Computed values

Compound & Space group & System & Functional & Remark & Result \\
\hline
half-Heusler HfIrBi & - & n-type conduction & r2SCAN+SOC & The undoped crystal's own electrons and holes change the coefficient by 10 μV/K or more up to 10¹⁹ per cm³ at 300 K, up to 10¹⁹ at 600 K and up to 10¹⁹ at 900 K, and the second set's often at heavier doping and lower temperature too. Those values hang on the gap, and on giving electrons and holes the same relaxation time. HSE06 gives these bands no gap & Seebeck coefficient at 300 K (doping 1e+18 per cm³) -47 μV/K; Seebeck coefficient at 300 K (doping 1e+19 per cm³) -86 μV/K; Seebeck coefficient at 300 K (doping 1e+20 per cm³) -34 μV/K \\
Ca$_{2}$Ta$_{2}$O$_{7}$ & P2$_{1}$ & - & HSE06 hybrid DFT & - & calculated band gap 4.92 eV \\
amorphous Si53B36Zr11 oxide & - & - & r2SCAN+rVV10 & a learned potential made the glass; the cells have voids & Cahill-Pohl minimum thermal conductivity at 300 K 0.95 W/(m K); Cahill-Pohl minimum thermal conductivity at high temperature 1.1 W/(m K); longitudinal speed of sound 5.00 km/s; transverse speed of sound 2.95 km/s \\
MnFe$_{2}$CoNi & Fmm2 & +2% uniaxial strain parallel to [010] & vdW-DF2 & - & density of states within about 0.2 eV of the Fermi level 1.250 states/eV per atom; spin polarisation near the Fermi level -4.42 %; largest spin moment on one atom 2.099 μB \\
Ti$_{4}$C$_{2}$SiSn & P$\bar{6}$m2 & - & HSE06 hybrid DFT & - & calculated band gap 0.00 eV \\
Ti$_{3}$RuZnCd & I4/mmm & - & MACE-MPA-0 (machine-learned potential) & - & transverse speed of sound in a polycrystal 2.239 km/s; elastic Debye temperature 296.0 K \\
Ca$_{3}$RuO$_{5}$ & P2$_{1}$/c & - & r2SCAN meta-GGA & - & formation energy -2.56 eV/atom \\
C14H13NO4S & P21 & - & HSE06 hybrid DFT & - & calculated band gap 4.34 eV \\
GdRu$_{2}$Al$_{10}$ & Cmcm & - & r2SCAN meta-GGA & - & calculated band gap 0.00 eV \\
La$_{2}$CuFeO$_{6}$ & C2/m & - & r2SCAN+U & - & nearest neighbours (Fe–O) 1.96 Å; nearest neighbours (Cu–O) 1.99 Å; nearest neighbours (La–O) 2.41 Å \\
Y$_{3}$Si (100) surface & Pnma & outermost layer 2 Y, subsurface Si & r2SCAN meta-GGA & - & work function 3.11 eV \\
Na$_{3}$Ca$_{2}$WO$_{6}$ & C2/m & - & r2SCAN+U & - & mean field temperature 6.4 K; Curie Weiss temperature -6.6 K; magnon bandwidth 3.4 meV; fastest magnon speed 3.3 km/s; slowest magnon speed 0.22 km/s \\
C4H12B10O4 & P-1 & - & r2SCAN+rVV10 & - & mean electron effective mass 2.10 m_e \\
L10 AgAu & - & - & r2SCAN meta-GGA & - & calculated band gap 0.00 eV \\
MnCrO4 & P2/c & - & r2SCAN+U & - & states at the Fermi level per eV per atom of its element (Mn 3d) 0.023; states at the Fermi level per eV per atom of its element (Cr 3d) 0.19; states at the Fermi level per eV per atom of its element (O 2p) 0.087 \\
YNaSSe & Cmmm & - & DFT-LDA & - & formation energy -1.76 eV/atom \\
HfV3C2N2 & P3m1 & - & MACE-MPA-0 (machine-learned potential) & - & lowest optical phonon at the zone centre (negative if imaginary) 43.20 cm⁻¹ \\
Dy5S7 & C2/m & (101) surface, ending in S over S, S and Dy & r2SCAN meta-GGA & - & surface energy 0.72 J/m2 \\
Sc$_{3}$GeSe$_{2}$ & Immm & - & r2SCAN-L & - & density of states within about 0.2 eV of the Fermi level 0.354 states/eV per atom \\
Pt$_{2}$SeS$_{3}$ & C2/m & T = 600 K & r2SCAN+rVV10 & - & frequency below which heat is carried in 100 nm grains (50%) 81 cm-1; frequency below which heat is carried in 100 nm grains (90%) 134 cm-1 \\
Ca$_{2}$MnO$_{3}$Cl & P4/nmm & - & r2SCAN+U+rVV10 & - & calculated least direct gap 1.49 eV \\
wurtzite ZnTe & P6$_{3}$mc & tellurium-on-zinc antisite ($\mathrm{Te_{Zn}}$) & r2SCAN+rVV10 with HSE06 band edges & - & transition level above valence band (-1/-2) 1.51 eV; transition level below conduction band (-1/-2) 0.84 eV \\
ScWRu$_{2}$ & P4/mmm & - & r2SCAN meta-GGA & - & states at the Fermi level 0.73 per eV per atom \\
NaSbO$_{3}$–Ba$_{0.5}$Pb$_{0.5}$Zr$_{0.25}$Ge$_{0.75}$O$_{3}$ heterointerface, (001) orientation, at the in-plane lattice constant of LSAT & - & - & a dielectric-dependent hybrid+SOC & - & hole barrier from the first layer into the second -1.609 eV; calculated first layer's gap 3.635 eV; calculated second layer's gap 3.408 eV \\